formula  symmetry  functional  volume of the conventional unit cell (hexagonal axes, 36 atoms) [Å³]  volume per atom [Å³]
Ni₂S₃Tl  R3̄m  r2SCAN  703.4  19.54